monoclinic ordered InBr0.5Cl0.5 in Pm; RPA@r²SCAN (remark: doubtful: it includes the strain energy of another functional's geometry); energy of mixing ΔE_mix (reference states: InCl and InBr, both in space group Cmcm) 6.422 meV atom⁻¹